Computed values

Task: estimate the DFT (r2SCAN) result for intermetallic FeCoIr<sub>2</sub> (space group No. 119).
Answer: real part of the relative permittivity at 633 nm 1.9 and absorptive part ε<sub>2</sub> of the complex permittivity for 633 nm light 41

Q: What does r2SCAN+U give for the bismuth cobalt iridium oxide BiCoIrO<sub>6</sub> (space group No. 102)?
A: The electron density-of-states effective mass is 0.27 m0, the effective density of states in the conduction band at room temperature is 3.5e+18 cm^-3, the energy separation to the next conduction band of the same spin is 0.06 eV, the hole effective mass is 6.9 m0, the hole DOS effective mass is 13 m0 and the VB effective density of states at room temperature is 1.1e+21 cm^-3.

Task: estimate the r2SCAN+rVV10 with HSE06 band edges result for Li on Sr's site in Sr2YAlTe5 (space group Cmc21) (site 4a at 0 0.12 0.36).
Answer: PL band width W(300 K) for electron capture by the 0 state 0.37 eV

Task: estimate the r2SCAN+rVV10 result for RhS4 (space group P21/c).
Answer: DOS at the Fermi level 0.57 per eV per atom

Q: What does DFT (PBEsol) give for FeCSi (space group C2/m) (spins alternating (010) planes)?
A: The calculated band-gap energy is 0.00 eV.

Q: What does hybrid DFT (HSE06) give for the (010) face of gallium aluminum telluride GaAlTe<sub>3</sub> (space group No. 9) (thickness t = 12.6 Å)?
A: The CBM depth below vacuum is 4.10 eV.

Q: What does r2SCAN+rVV10 give for KRuP (space group P4/nmm)?
A: The CIE 1976 lightness is 65, the colour parameter a* is -6, the CIELAB b* is 5 and the C* (CIELAB color) is 8.

Q: What does r2SCAN+rVV10 give for the barium phosphide BaP<sub>2</sub> (space group No. 14) (calculated at 300 K)?
A: The frequency ω at which the normalized cumulative κ<sub>L</sub> reaches 50% is 35 1/cm and the frequency ω at which the normalized cumulative κ<sub>L</sub> reaches 90% is 91 1/cm.

Q: What does DFT (r2SCAN) give for the molybdenum gallium carbide Mo<sub>2</sub>Ga<sub>2</sub>C (space group No. 194)?
A: The elastic constant C<sub>11</sub> is 264 GPa, the elastic constant C<sub>12</sub> is 76.8 GPa, the elastic constant C<sub>13</sub> is 118 GPa, the elastic constant C<sub>33</sub> is 379 GPa and the elastic constant C<sub>44</sub> is 90.9 GPa.

Task: estimate the SCAN+rVV10 result for intermetallic Zr<sub>3</sub>Sc<sub>3</sub>Rh<sub>4</sub>In<sub>6</sub> (space group No. 38) (P = 16 GPa).
Answer: mean atomic volume 17.6 Å³/atom

Q: What does r2SCAN+rVV10 give for the (100) face of defect chalcopyrite zinc gallium telluride (space group No. 82) (2 Te termination above ZnGa<sub>2</sub>, from the bulk band edges)?
A: The CBM depth below vacuum is 4.39 eV.

Task: estimate the DFT (r2SCAN) result for the zirconium tantalum germanide Zr<sub>2</sub>TaGe<sub>2</sub> (space group No. 127).
Answer: interband ε<sub>2</sub> averaged over 800–2500 nm 30